{"formula": "MnTcBr6", "sg": "P-31m, no. 162", "xc": "r2SCAN+U+rVV10 shifted to the HSE06 gap", "static index of refraction (electronic only)": 2.23, "optical permittivity ε_opt": 4.95, "index of refraction at 589 nm": 2.53, "optical anisotropy Δn in the long-wavelength limit": 0.151, "birefringence Δn at 589 nm": 0.282, "direct absorption edge (α = 1 μm⁻¹) [eV]": 2.32}